According to rMS-RPBEl, Mg3Y3Au2Ag [P-62m, hexagonal] has a cell volume (9 atoms) of 209.0 Å³ and a volume per atom of 23.22 Å³. At the r2SCANh level, Bi7FeGa16S32 [I4, tetragonal] shows a cell volume (Z = 2) of 2743 Å³. According to revPBE, GaAlAs2 [P3m1, trigonal] has a cell volume of 290.6 Å³ and a number of formula units Z of 3. According to r2SCAN+rVV10, Sb3Te [Cmcm, orthorhombic] has a cell volume (Z = 4) of 489.9 Å³.